First-principles data

1. Y<sub>5</sub>Ga<sub>2</sub>Sb in No. 140: r²SCAN cell volume 848.3 Å³, number of atoms in the cell 32, volume per atom 26.51 Å³
2. Zr<sub>8</sub>SnGe<sub>3</sub> in No. 107: PBEsol conventional cell volume 485.4 Å³, number of formula units Z 2
3. W<sub>2</sub>MoAl in No. 40: r2SCAN+SOC unit cell volume (16 atoms) 244.6 Å³
4. Pb<sub>3</sub>Sb in No. 47: PBEsol conventional cell volume 117.4 Å³, number of formula units Z 1
5. Sc<sub>6</sub>HfNb<sub>5</sub>O<sub>24</sub> in No. 2: r²SCAN unit-cell volume (Z = 2) 843.8 Å³, volume per atom 11.72 Å³
6. KSnAs in R3m: rMS-RPBEl volume of the conventional unit cell (hexagonal axes, 9 atoms) 300.2 Å³
7. Tl2HSBr in P4mm: r²SCAN unit cell volume (5 atoms) 132.5 Å³
8. NbMoSi<sub>4</sub>C<sub>6</sub> in No. 25: HSE06 cell volume (Z = 1) 135.5 Å³